Calculated properties

* KNa2CuO2(100) slab (space group I4mm, tetragonal), KNa2CuO2 termination above KNa2CuO2, from the bulk band edges: DFT-HSE06 surface electron affinity 0.61 eV
* Pb2CdSTe2 (space group P-3m1), (11-20) surface, 4.3 Å film: EV93 surface electron affinity 3.11 eV
* CaSe2O5 (space group Pbca), (001) surface, ending in O over O, from the bulk band edges: DFT-HSE06 surface electron affinity 2.27 eV
* Co(C4H6N8)(N3)2(001) slab (space group P-1, triclinic), N termination above N, N and Co, from the bulk band edges: DFT-HSE06 surface electron affinity 3.74 eV
* HgCdTe2 (space group P-4m2), (100) surface, ending in HgTe over CdTe, from the bulk band edges: r²SCAN+rVV10 surface electron affinity 5.02 eV
* CuInSeS (space group I212121), (011) surface, ending in Se over In, from the bulk band edges: DFT-r2SCAN surface electron affinity 4.90 eV
* CaWO4 (space group I41/a), (101) surface, ending in O over O, W and O, from the bulk band edges: DFT-r2SCAN surface electron affinity 5.01 eV
* Rb2TlBr3(001) slab (space group Immm, orthorhombic), 21.5 Å slab: DFT-r2SCAN surface electron affinity 1.00 eV